First-principles data

According to r2SCAN+U, Sr<sub>3</sub>Mn<sub>2</sub>PuO<sub>9</sub> (space group C2/m) has a cell volume V of 382.5 Å³, a number of atoms in the cell of 30 and a volume per atom of 12.75 Å³. At the DFT (LDA) level, MnSiSb<sub>2</sub> (space group P3m1) shows a cell volume V (4 atoms) of 101.4 Å³ and a volume per atom of 25.34 Å³. At the DFT (r2SCAN) level, K<sub>2</sub>TaNbO<sub>6</sub> (space group P4/mmm) shows a cell volume V of 129.2 Å³, a number of formula units Z of 1 and a volume per atom of 12.92 Å³. At the DFT (r2SCAN) level, NaNdSiS4 (space group P21/m) shows a cell volume V (14 atoms) of 327.6 Å³. At the DFT (PBEsol) level, Ca<sub>5</sub>Pd (space group P-62m) shows a cell volume V of 191.1 Å³, a number of formula units Z of 1 and a volume per atom of 31.84 Å³. At the DFT (r2SCAN) level, ScCu<sub>2</sub>O<sub>4</sub> (space group I4<sub>1</sub>/a) shows a cell volume V (Z = 4) of 275.8 Å³ and a volume per atom of 9.851 Å³. At the DFT (PBEsol) level, Cd<sub>3</sub>SnS<sub>2</sub>Te<sub>2</sub> (space group Pmm2) shows a cell volume V (Z = 1) of 193.6 Å³ and a volume per atom of 24.20 Å³. At the DFT (PBEsol) level, Bi5Sb7 (space group Cm) shows a cell volume V (24 atoms) of 766.2 Å³ and a volume per atom of 31.92 Å³. At the rVV10 level, Pb<sub>4</sub>Cd<sub>2</sub>O<sub>4</sub>BrCl<sub>3</sub> (space group P1) shows a cell volume V of 316.1 Å³ and a number of formula units Z of 1. At the DFT (PBEsol) level, ordered K<sub>0.5</sub>Rb<sub>0.5</sub>MgSb (space group P4mm) shows a cell volume V of 193.7 Å³ and a number of atoms in the cell of 6. According to r2SCAN+rVV10, ordered Cd<sub>0.2</sub>Zn<sub>0.8</sub>Te<sub>0.8</sub>Se<sub>0.2</sub> (space group Imm2) has a cell volume V (20 atoms) of 562.0 Å³. According to DFT (r2SCAN), Hf<sub>3</sub>Sn<sub>7</sub>O<sub>20</sub> (space group Cmmm) has a cell volume V of 735.0 Å³ and a number of atoms in the cell of 60. According to DFT (PBEsol), full-Heusler HfNi<sub>2</sub>Sn has a cell volume V of 237.5 Å³ and a number of atoms in the cell of 16. At the DFT (PBEsol) level, AuSbO<sub>2</sub> (space group R-3m) shows a cell volume V (hexagonal axes) of 204.2 Å³, a number of formula units Z of 3 and a volume per atom of 17.02 Å³. At the DFT (r2SCAN) level, Al<sub>2</sub>SiCN<sub>2</sub> (space group R3m) shows a cell volume V (hexagonal axes, 36 atoms) of 374.0 Å³. According to DFT (r2SCAN), Y<sub>7</sub>Ga<sub>16</sub>Pb (space group P6/mmm) has a cell volume V (24 atoms) of 509.8 Å³. According to PET-OMat-S (machine-learned potential), In<sub>4</sub>Al<sub>2</sub>NSbAs<sub>4</sub> (space group Pm) has a cell volume V of 310.4 Å³, a number of atoms in the cell of 12 and a volume per atom of 25.87 Å³. According to r2SCAN+rVV10, C<sub>13</sub>H<sub>16</sub>ClN<sub>3</sub>O<sub>2</sub>S (space group P-1) has a cell volume V of 689.8 Å³, a number of atoms in the cell of 72 and a volume per atom of 9.580 Å³. According to r2SCAN+rVV10, Ba2NdPaAs4 (space group #10) has a cell volume V of 244.2 Å³, a number of formula units Z of 1 and a volume per atom of 30.53 Å³. According to SevenNet-l3i5 (machine-learned potential), SnGe<sub>2</sub>Te<sub>3</sub> (space group P3m1) has a cell volume V (6 atoms) of 179.1 Å³. According to PET-OMAD-S (machine-learned potential), Mg7S2Se2Te3 (space group R3m) has a cell volume V (hexagonal axes) of 1173 Å³, a number of formula units Z of 3 and a volume per atom of 27.92 Å³. At the DFT (r2SCAN) level, CdHgSnGeAs<sub>4</sub> (space group I-4) shows a cell volume V of 430.1 Å³ and a number of formula units Z of 2. According to DFT (r2SCAN), Y<sub>3</sub>GaI<sub>3</sub> (space group P-31m) has a cell volume V (Z = 2) of 499.1 Å³ and a volume per atom of 35.65 Å³. At the HSE12 level, Sc<sub>2</sub>ZnAl (space group P4/mmm) shows a cell volume V (Z = 1) of 75.86 Å³. According to r2SCAN+rVV10, KAlAs<sub>2</sub> (space group P4<sub>2</sub>/ncm) has a cell volume V (Z = 4) of 435.2 Å³. At the hybrid DFT (HSE06) level, Hf<sub>2</sub>NbAl (space group Cmcm) shows a cell volume V of 310.9 Å³ and a number of formula units Z of 4. At the PET-MAD-S 1.6 (machine-learned potential) level, Fr2Na3I3Cl2 (space group Cm) shows a cell volume V of 783.9 Å³ and a number of formula units Z of 2. At the DFT (r2SCAN) level, Co<sub>2</sub>Pt (space group P-3m1) shows a cell volume V of 37.74 Å³ and a number of atoms in the cell of 3. According to DFT (r2SCAN), K<sub>3</sub>BiO<sub>4</sub> (space group P-1) has a cell volume V (16 atoms) of 303.0 Å³ and a volume per atom of 18.94 Å³. At the DFT (r2SCAN) level, SrCu<sub>2</sub>GaF<sub>8</sub> (space group P-1) shows a cell volume V of 159.8 Å³ and a number of atoms in the cell of 12. At the DFT (PBE) level, beta-TaNO (space group P2<sub>1</sub>/c) shows a cell volume V of 130.7 Å³ and a number of formula units Z of 4. According to MS2, K<sub>2</sub>ZrH<sub>6</sub> (space group P-62m) has a cell volume V of 115.1 Å³ and a number of atoms in the cell of 9.